Simulation summary

| formula | symmetry | functional | result |
|---|---|---|---|
| LuHfGe4 | Pm, #6 | mBEEF | cell volume 109.8 Å³; number of atoms in the cell 6 |
| Ti3WN6 | Fdd2 | r2SCAN | cell volume V 892.8 Å³; number of formula units Z 8 |
| Na2Cu3O4 | C2/m, #12 | r2SCAN | volume of the conventional unit cell (Z = 2) 196.6 Å³ |
| Pd2CoNi | C2/m | PBEsol | unit cell volume (8 atoms) 101.9 Å³ |